Calculated properties

crystal & space group & functional & remark & magnetic moment per formula unit [μB] \\
\hline
PbGe5O12 & P-31m, no. 162 & r²SCAN & - & 0.00 \\
BaTmCuFeO5 & P4mm & r²SCAN+U & 4f moments left out & 0.00 \\
CeAu2Sn & Fm-3m & r²SCAN & - & 0.00 \\
NaSbP2Se6 & P21, no. 4 & r²SCAN+rVV10 & - & 0.00 \\
iron rhodium antimonide Fe4Rh5Sb & C2/m, no. 12 & PBE & - & 0.00 \\
Fe2Co3Al & P-3m1 & r²SCAN & - & 10.00 \\
neodymium bismuth sulfide NdBi3S6 & P21/m, no. 11 & r²SCAN+rVV10 & 4f moments left out & 0.00 \\
calcium rhodium silicide CaRhSi2 & Cmcm, no. 63 & r²SCAN & - & 0.00 \\
Ni3BiSbSe2 & R-3m & r²SCAN & - & 0.00 \\
CsCuHg2Te3 & P42/mmc & r²SCAN+rVV10 & - & 0.00 \\
SbO(AsO4) & P212121, no. 19 & r²SCAN+rVV10 & - & 0.00 \\
silver chromium protactinium oxide AgCr2PaO8 & I-4m2, no. 119 & r²SCAN & - & 2.00 \\
millerite (NiS) & - & r²SCAN+rVV10 & in its own antiferromagnetic order & 0.00 \\
Co-Au-Zn compound Co2AuZn & C2/m, no. 12 & SCAN & another spin order may be lower & 3.50 \\
gallium titanium vanadium oxide GaTi2VO8 & Pmma, no. 51 & r²SCAN+rVV10 & - & 0.00 \\
GeS2 & P-4m2, no. 115 & r²SCAN+rVV10 & - & 0.00 \\